{"compound": "TaAg₃Se₄", "space_group": "P4̄3m, cubic", "system": "temperature: 300", "method": "r²SCAN+rVV10", "κL along c at room temperature (r2SCAN-BTE) [W m⁻¹ K⁻¹]": 1.50}
{"compound": "In₂GeS₅", "space_group": "Pmmn, orthorhombic", "method": "r²SCAN+rVV10", "calculated direct band gap [eV]": 1.52}